First-principles data

BaPdSe2 (Cmcm); r2SCAN+rVV10; rms displacement along one axis at 298 K (Ba) 0.127 Å; rms displacement along one axis at 298 K (Pd) 0.108 Å; rms displacement along one axis at 298 K (Se) 0.112 Å